First-principles data

Task: estimate the HSE result for the H_i defect in Cs5Nb2S4Cl9 in Immm (remark: further charges may be stable).
Answer: (1+/1-) level relative to the valence band maximum 1.16 eV and (1+/1-) level's depth below the conduction band minimum 1.52 eV

Task: estimate the r2SCAN with HSE06 band edges result for the Nb_Zr defect in ZrF4 in P21/c.
Answer: (1+/0) level relative to the valence band maximum 5.14 eV and acceptor ionization energy (0/1-) 7.51 eV

Q: What does r2SCAN with HSE06 band edges give for the Si_B defect in CaGaO(BO3) in Ccc2?
A: The (1+/0) level relative to the valence band maximum is 4.72 eV, the donor ionization energy (1+/0) is 1.14 eV, the acceptor ionization energy (0/1-) is 4.99 eV and the (0/1-) level's depth below the conduction band minimum is 0.86 eV.

Q: What does HSE give for the Zr_La defect in SrLaAgSe2S in Cmcm (remark: further charges may be stable)?
A: The (1+/0) level relative to the valence band maximum is 1.91 eV and the donor ionization energy (1+/0) is 0.40 eV.

Task: estimate the r2SCAN with HSE06 band edges result for the V_Ag defect in Ag10Si3S11 in P-1 (atomic position 2i: 0.39, 0.97, 0.3).
Answer: acceptor ionization energy (0/1-) 0.16 eV and (0/1-) level's depth below the conduction band minimum 1.85 eV

Task: estimate the HSE result for the Al_S defect in CaAl4S7 in Pmn21 (crystallographic site 4b, atomic coordinates (0.24, 0.82, 0.35)) (remark: further charges may be stable).
Answer: (3+/1+) level relative to the valence band maximum 1.95 eV, (3+/1+) level's depth below the conduction band minimum 2.57 eV, (1+/1-) level relative to the valence band maximum 2.78 eV, (1+/1-) level's depth below the conduction band minimum 1.74 eV, (1-/3-) level relative to the valence band maximum 4.07 eV and (1-/3-) level's depth below the conduction band minimum 0.45 eV

Task: estimate the r2SCAN with HSE06 band edges result for Nb on Zr's site in CuInZrSe3 in Cmcm.
Answer: (1+/0) level relative to the valence band maximum 0.24 eV and donor ionization energy (1+/0) 0.54 eV

Task: estimate the HSE result for Mg on Si's site next to interstitial K in α-quartz SiO2 in P3221 (remark: the host may rearrange around Mg_Si–K_i(-3); Mg_Si–K_i(-3) may not be converged; at or just beyond a band edge in HSE06).
Answer: (1-/3-) level relative to the valence band maximum 7.87 eV and (1-/3-) level's depth below the conduction band minimum -0.08 eV

Q: What does HSE give for Ge on B's site in NdB3O6 in C2/c (site 8f at 0.23 0.43 0.08) (remark: 4f levels left out)?
A: The (1+/1-) level relative to the valence band maximum is 3.55 eV and the (1+/1-) level's depth below the conduction band minimum is 3.83 eV.

Q: What does HSE give for the V_Au defect in SrAu2SnSe4 in I222?
A: The acceptor ionization energy (0/1-) is 0.04 eV and the (0/1-) level's depth below the conduction band minimum is 1.27 eV.

Task: estimate the r2SCAN with HSE06 band edges result for the F_O defect in inverse spinel MgGa2O4 in Imma (site multiplicity 8, Wyckoff letter h, frac. coords 0 0.01 0.24).
Answer: (1+/0) level relative to the valence band maximum 4.51 eV and donor ionization energy (1+/0) 0.04 eV

Q: What does r2SCAN with HSE06 band edges give for the V_Hf defect in LaCuHf2N4 in Cmcm?
A: The (3-/4-) level relative to the valence band maximum is 0.91 eV and the (3-/4-) level's depth below the conduction band minimum is 0.09 eV.

Task: estimate the r2SCAN with HSE06 band edges result for the V_Te defect in Cu2Al2TeS3 in C2.
Answer: (2+/0) level relative to the valence band maximum 0.79 eV, (2+/0) level's depth below the conduction band minimum 1.59 eV, acceptor ionization energy (0/1-) 1.70 eV, (0/1-) level's depth below the conduction band minimum 0.68 eV, (1-/2-) level relative to the valence band maximum 2.04 eV and (1-/2-) level's depth below the conduction band minimum 0.34 eV

Q: What does r2SCAN with HSE06 band edges give for Ge-site vanadium in Pb3GeO5 in P21 (remark: further charges may be stable)?
A: The (1+/0) level relative to the valence band maximum is 2.39 eV and the donor ionization energy (1+/0) is 0.92 eV.

Q: What does DD-RSH-CAM give for N on O's site in Ba2InSbO6 in Fm-3m?
A: The (1+/0) level relative to the valence band maximum is 2.31 eV, the donor ionization energy (1+/0) is 1.56 eV, the acceptor ionization energy (0/1-) is 3.37 eV and the (0/1-) level's depth below the conduction band minimum is 0.50 eV.

Q: What does HSE give for Pt vacancy in Na4Pt3TiO8 in C2/m (site 4e at 0.25 0.25 0) (remark: further charges may be stable)?
A: The (1-/2-) level relative to the valence band maximum is 0.71 eV and the (1-/2-) level's depth below the conduction band minimum is 1.45 eV.